DFT results

[hybrid DFT (HSE06)] CaMn₅As₄ (No. 12): theoretical smallest valence-to-conduction band separation at the same k-point = 0.76 eV
[hybrid DFT (HSE06)] KTeO₃ (No. 225): theoretical smallest valence-to-conduction band separation at the same k-point = 2.07 eV
[DFT-PBEsol] SbBO₃ (No. 14) (remark: without LO-TO splitting): maximum zone-center phonon frequency (no LO-TO splitting) = 1364 1/cm
[DFT (r2SCAN)] RbMoIn2F6 (Fm-3m): magnetic moment per atom = 0.3 μB/atom